Computed values

PdCuAu2 [Fm-3m, cubic], 197Au Mössbauer spectroscopy by r²SCAN → Au Mössbauer ΔE_Q 0.00 mm/s